Calculated properties

Compound	Space group	Method	Remark	Result
PbSiC₂	P-4m2, no. 115	GGA-PBEsol	-	volume of the unit cell (Z = 1) 54.86 Å³
ordered Cs₀.₅Rb₀.₅Cl	P4/mmm, no. 123	GGA-PBEsol	-	unit cell volume (4 atoms) 153.4 Å³
Ni₂GeO₄	Fd-3m, no. 227	HSE06 hybrid DFT	-	volume of the conventional unit cell 557.4 Å³; number of atoms in the cell 56
NaMgSb	P4/nmm, no. 129	MACE-MPA-0 (machine-learned potential)	-	volume of the conventional unit cell (6 atoms) 166.2 Å³
ordered Pd₂In₀.₅Al₀.₅	P2₁/m, no. 11	r2SCAN+rVV10	-	conventional cell volume 183.4 Å³; number of atoms in the cell 12
Rb2SnHg2Te4	C2/m	r2SCAN meta-GGA	-	volume of the conventional unit cell (Z = 2) 661.9 Å³
SrCa₃Ga₄Si₄	P-6m2, no. 187	r2SCAN meta-GGA	-	unit cell volume 264.7 Å³; number of formula units Z 1; volume per atom 22.06 Å³
Na₂Sn(BO₃)₂	R-3, no. 148	r2SCAN meta-GGA	-	volume of the conventional unit cell (hexagonal axes) 354.8 Å³; number of formula units Z 3
hexagonal diamond Si	P63/mmc	MACE-MPA-0 (machine-learned potential)	-	unit cell volume 82.26 Å³; number of atoms in the cell 4
ScAl₄AgSe₈	R3m, no. 160	r2SCAN meta-GGA	-	volume of the unit cell (hexagonal axes) 949.2 Å³; number of formula units Z 3
Pb₄(BO₃)₂(SO₄)	P2₁/c, no. 14	GGA-PBEsol	-	unit-cell volume (Z = 4) 992.1 Å³
rhombohedral BiI₃	-	r2SCAN+rVV10	-	unit cell volume (hexagonal axes, Z = 6) 1030 Å³
EuIr₃P	P4/nmm, no. 129	r2SCAN meta-GGA	-	volume of the unit cell (Z = 2) 169.4 Å³
Pb₇O₄(BO₃)Br₃	C2/c, no. 15	r2SCAN meta-GGA	-	unit cell volume 3146 Å³; number of formula units Z 8
HgBe₃STe₃	Amm2, no. 38	r2SCAN meta-GGA	-	unit-cell volume (Z = 2) 373.6 Å³; volume per atom 23.35 Å³
HfSSe	C2/m, no. 12	r2SCAN+D3(BJ)	-	unit cell volume (12 atoms) 284.5 Å³; volume per atom 23.71 Å³
FeCo3	Pm-3m	r2SCAN meta-GGA	-	unit cell volume (4 atoms) 44.24 Å³
Sr3PCl3	Pm-3m	DFT-LDA	-	volume of the unit cell (Z = 1) 202.1 Å³
TlYTe₂	R-3m, no. 166	PET-OMAD-S (machine-learned potential)	-	cell volume (hexagonal axes) 394.7 Å³; number of atoms in the cell 12
ScZr2ZnCu2Al3	Amm2	r2SCAN+D3(BJ)	-	unit cell volume (Z = 2) 298.4 Å³
HgAsO₃	P-31m, no. 162	r2SCAN+D4	-	unit-cell volume 155.9 Å³; number of formula units Z 2
Ca5Pd2Tl	I4/mcm	r2SCAN meta-GGA	-	conventional cell volume 898.6 Å³; number of formula units Z 4; volume per atom 28.08 Å³
HfMn2	P63/mmc	r2SCAN meta-GGA	doubtful	cell volume 170.8 Å³; number of formula units Z 4
Ba₂LaCu₂TlO₇	Pmm2, no. 25	r2SCAN meta-GGA	-	volume of the conventional unit cell 194.2 Å³; number of formula units Z 1
La₆BiS₁₂	R-3, no. 148	r2SCAN meta-GGA	-	unit-cell volume (hexagonal axes, Z = 3) 1581 Å³
CsHBr₂	C2/m, no. 12	r2SCAN meta-GGA	-	unit-cell volume 262.1 Å³; number of formula units Z 2
LaAgCuAl₃	P-6m2, no. 187	PET-MAD-S 1.6 (machine-learned potential)	-	cell volume 112.4 Å³; number of atoms in the cell 6
LiRu	P-6m2, no. 187	SevenNet-l3i5 (machine-learned potential)	-	cell volume 28.22 Å³; number of formula units Z 1
GaAsO₄	Cmmm, no. 65	DFT-LDA	-	unit-cell volume (12 atoms) 111.7 Å³
Y₂Sc₃Si₄	Pnma, no. 62	r2SCAN meta-GGA	-	unit cell volume 734.0 Å³; number of formula units Z 4
oxyvanite (V₃O₅)	-	r2SCAN meta-GGA	-	conventional cell volume 323.2 Å³; number of atoms in the cell 32
AgCuSi	P-6m2	HSE06 hybrid DFT	-	conventional cell volume 44.66 Å³; number of formula units Z 1